formula & symmetry & functional & result \\
\hline
ordered MgSn$_{0.5}$Si$_{0.5}$P$_2$ & I-4 & DFT-r2SCAN & largest Pockels coefficient 3.30 pm/V; largest n3r 74.1 pm/V; largest n3r over the permittivity along the field 7.08 pm/V \\
GaAl2As3 & Cc & DFT-r2SCAN & largest Pockels coefficient 1.73 pm/V; largest n3r 47.9 pm/V; largest n3r over the permittivity along the field 4.29 pm/V \\
ordered W$_{0.25}$Mo$_{0.75}$Se$_2$ & P-6m2 & r2SCAN and r2SCAN+rVV10 & largest Pockels coefficient 0.09 pm/V; largest n3r 5.46 pm/V; largest n3r over the permittivity along the field 0.35 pm/V \\
barium hexafluorophosphate & P-4m2 & r2SCAN and r2SCAN+rVV10 & largest Pockels coefficient 2.47 pm/V; largest n3r 6.13 pm/V; largest n3r over the permittivity along the field 1.50 pm/V \\
ordered Cd$_{0.25}$Zn$_{0.75}$S & P-43m & DFT-r2SCAN & largest Pockels coefficient 2.52 pm/V; largest n3r 32.2 pm/V; largest n3r over the permittivity along the field 3.66 pm/V; refractive index 2.338 \\
Ag1 B1 O4 Zn2 & I-42m & DFT-r2SCAN & largest Pockels coefficient 2.44 pm/V; largest n3r 21.9 pm/V; largest n3r over the permittivity along the field 2.14 pm/V \\